1. Br3LaNPu [C2/m]: r2SCAN+rVV10 conduction-band density-of-states effective mass 22 m₀, effective DOS Nc (T = 300 K) 2.5e+21 per cm³, ΔE to next CB (same spin) 0.00 eV, density of states effective mass of holes 21 m₀, effective density of states at the valence band edge at 300 K 2.5e+21 per cm³, splitting between the top valence band and the next same-spin band 0.13 eV
2. Rb2KWF6 [Fm-3m]: r2SCAN+U conduction-band density-of-states effective mass 0.33 m₀, effective DOS Nc (T = 300 K) 4.7e+18 per cm³, ΔE to next CB (same spin) 2.51 eV, separation between Ec↑ and Ec↓ 0.27 eV, hole mass 20 m₀, density of states effective mass of holes 24 m₀
3. Rb4Au2BrCl [P2/m]: r2SCAN+rVV10 conduction-band density-of-states effective mass 0.44 m₀, effective DOS Nc (T = 300 K) 7.2e+18 per cm³, energy difference between the first and second conduction bands 0.11 eV, hole mass 3.9 m₀, density of states effective mass of holes 9.9 m₀, effective density of states at the valence band edge at 300 K 7.9e+20 per cm³
4. CsO6SV [Pbcm]: DFT-r2SCAN conduction-band density-of-states effective mass 13 m₀, effective DOS Nc (T = 300 K) 1.2e+21 per cm³, energy difference between the first and second conduction bands 0.00 eV, hole mass 12 m₀, density of states effective mass of holes 9.6 m₀, effective density of states at the valence band edge at 300 K 7.4e+20 per cm³
5. AgAuBr6K [P1]: r2SCAN+rVV10 conduction-band density-of-states effective mass 4.6 m₀, effective DOS Nc (T = 300 K) 2.5e+20 per cm³, ΔE to next CB (same spin) 0.56 eV, separation between Ec↑ and Ec↓ 0.59 eV, hole mass 3.8 m₀, density of states effective mass of holes 4.0 m₀
6. AlB2LiO5 [C2/c]: DFT-r2SCAN conduction-band density-of-states effective mass 0.59 m₀, effective DOS Nc (T = 300 K) 1.1e+19 per cm³, energy difference between the first and second conduction bands 1.68 eV, hole mass 6.5 m₀, density of states effective mass of holes 10 m₀, effective density of states at the valence band edge at 300 K 7.9e+20 per cm³
7. Br6LiPb2Rb [R3]: r2SCAN+rVV10 conduction-band density-of-states effective mass 2.6 m₀, effective DOS Nc (T = 300 K) 1e+20 per cm³, energy difference between the first and second conduction bands 0.09 eV, hole mass 0.69 m₀, density of states effective mass of holes 0.65 m₀, effective density of states at the valence band edge at 300 K 1.3e+19 per cm³
8. yttrium oxide carbodiimide [P6_3/mmc]: DFT-r2SCAN conduction-band density-of-states effective mass 0.85 m₀, effective DOS Nc (T = 300 K) 2e+19 per cm³, energy difference between the first and second conduction bands 0.00 eV, hole mass 2.8 m₀, density of states effective mass of holes 7.0 m₀, effective density of states at the valence band edge at 300 K 4.6e+20 per cm³